Formula & experimental value & Functional & Result \\
\hline
hexagonal MoN(10-10)/α-W(110) interface, lattice match 2 & - & r2SCAN+rVV10 & work of interfacial separation 4.88 J/m²; minimum distance across the interface d$_{min}$ 1.97 angstrom; contact potential difference (CPD) -0.327 eV \\
B2 YAu & a = 3.559 Å (CsCl type, 298 K) & HSE06+D3 & a-axis length 3.528 angstrom \\